Computed values

With r2SCAN meta-GGA, we obtain for GdPtSn (space group Pnma, #62) a unit-cell volume (Z = 4) of 266.8 Å³ and a volume per atom of 22.23 Å³.
With DFT (PBEsol), we obtain for disilicon dinitride oxide (space group Cmc21, #36) a unit-cell volume (Z = 4) of 239.8 Å³.